Simulation summary

At the DFT-PBE level, Hf2NbC2N (No. 107) shows a cell volume of 142.0 Å³, a number of formula units Z of 2 and a volume per atom of 11.84 Å³.
According to DFT-r2SCAN, Hf(CN2)2 (I4/mmm) has a unit cell volume of 153.0 Å³ and a number of atoms in the cell of 14.
According to DFT-HSE06, WSb14O24 (No. 1) has a unit-cell volume (Z = 1) of 760.1 Å³.
At the SevenNet-0+D3(BJ) (machine-learned potential) level, Zn2GeO4 (No. 121) shows a conventional cell volume of 187.6 Å³ and a number of atoms in the cell of 14.
According to DFT-r2SCAN, CsMg2Zn2Bi3 (No. 166) has a unit cell volume (hexagonal axes, 24 atoms) of 773.6 Å³.
According to DFT-PBE, RbMgLaMoO6 (F-43m) has a cell volume (40 atoms) of 513.6 Å³.
According to r2SCAN+rVV10, CaSnO3 (No. 161) has a unit cell volume (hexagonal axes, 30 atoms) of 375.9 Å³.
At the MACE-MPA-0 (machine-learned potential) level, Hf2TiO6 (No. 164) shows a conventional cell volume (9 atoms) of 93.47 Å³.